First-principles data

SOGGA predicts that Li$_{4}$Ag (I4/m, #87) (in the unit cell of Au$_{4}$Ag) has a near-Fermi-level density of states (DOS, window half-width ≈ 0.2 eV) of 0.394 states/eV per atom.
HSE06 predicts that HfTa$_{3}$C$_{2}$As$_{2}$ (11-20) (P3m1, #156) (8.3 Å thick layer) has a near-Fermi-level density of states (DOS, window half-width ≈ 0.2 eV) of 0.336 states/eV per atom.
HSE06 gives SrAg$_{4}$In (F-43m, #216) (in the unit cell of SrPt$_{4}$In) a near-Fermi-level density of states (DOS, window half-width ≈ 0.2 eV) of 0.387 states/eV per atom.
r²SCAN predicts that TaCo$_{3}$Si$_{5}$ (Imm2, #44) has a near-Fermi-level density of states (DOS, window half-width ≈ 0.2 eV) of 0.374 states/eV per atom.
TPSS gives Ta$_{2}$NbSi$_{6}$ (C222, #21) a near-Fermi-level density of states (DOS, window half-width ≈ 0.2 eV) of 0.344 states/eV per atom.
r2SCAN-L gives MnRhPtAl (F-43m, #216) a near-Fermi-level density of states (DOS, window half-width ≈ 0.2 eV) of 0.385 states/eV per atom, a Fermi-surface average of v$_{F}$ of 5.500 10⁵ m/s, a spin polarisation in the vicinity of the Fermi level of 9.30 % and a highest spin moment of any atom of 3.856 Bohr magnetons.
mBEEF predicts that CrZnO$_{2}$ (R-3m, #166) (in the unit cell of MoZnO$_{2}$) has a near-Fermi-level density of states (DOS, window half-width ≈ 0.2 eV) of 0.408 states/eV per atom, a Fermi-surface average of v$_{F}$ of 3.136 10⁵ m/s, a spin polarisation in the vicinity of the Fermi level of 75.22 % and a highest spin moment of any atom of 2.569 Bohr magnetons.
r2SCAN+SOC predicts that the (111) surface of Cs2BiF6 (Fm-3m) (10.7 Å film) has a near-Fermi-level density of states (DOS, window half-width ≈ 0.2 eV) of 0.549 states/eV per atom.
r²SCAN predicts that InSn (P4/mmm, #123) has a near-Fermi-level density of states (DOS, window half-width ≈ 0.2 eV) of 0.539 states/eV per atom, a Drude ħω_p (rms average over x, y and z) of 9.798 eV, a basal-plane Drude plasma energy ħω_p of 10.17 eV, an ω$_{p}$ ∥ c of 9.010 eV, a product of resistivity and electron mean free path, averaged over directions of 7.501 10⁻¹⁶ Ω m² and an ab-plane ρ × λ of 7.070 10⁻¹⁶ Ω m².
rVV10 gives an isolated sheet of Ta$_{2}$WS$_{5}$Se (Cm, #8) (2-layer-thick film) a near-Fermi-level density of states (DOS, window half-width ≈ 0.2 eV) of 0.608 states/eV per atom.
LDA predicts that ikunolite (Bi4S3) (R-3m) has a near-Fermi-level density of states (DOS, window half-width ≈ 0.2 eV) of 0.139 states/eV per atom.
LDA gives BaIrGa2 (Cmcm) (remark: doubtful) a near-Fermi-level density of states (DOS, window half-width ≈ 0.2 eV) of 0.509 states/eV per atom.